Calculated properties

* KLi2PS4 in I-42m: DFT-r2SCAN shear modulus 18.3 GPa, Young's modulus 45.9 GPa, Poisson ratio 0.26, density 2.06 g/cm³, hydrostatic bulk modulus 30.4 GPa, universal anisotropy index 0.32